Computed values

At the hybrid DFT (HSE06) level, FeSbO4 in I41md, #109 shows a calculated minimum direct band gap of 3.13 eV, a density of 6.08 g/cm3 and a decomposition energy (negative if stable) of -72 meV/atom. In the lab, FeSbO4 (rutile, P42/mnm) shows a density of 6 g/cm³ (powder).

According to r2SCAN+rVV10, Ra2BeSb2 in Ibam has a Vzz(Ra) of -10.4 ×10²¹ V/m², an asymmetry parameter of the electric field gradient at Ra of 0.91, a Vzz(Be) of 0.026 ×10²¹ V/m², an asymmetry parameter of the electric field gradient at Be of 0.34, a Be quadrupolar coupling constant CQ (absolute value) of 0.034 MHz and a highest-frequency Be NQR line of 0.017 MHz.